PBEsol with its own U and V gives potassium red bronze (KMo3O9) (cell and ions relaxed in r2SCAN+U) a Mo spin moment of 0.18 Bohr magnetons.